{"formula": "Mn2IrTe6", "sg": "P-31m", "xc": "r2SCAN+rVV10", "logarithmic derivative of the magnetic moment with respect to volume": 0.63, "bulk modulus −V(∂P/∂V) [GPa]": 38.6}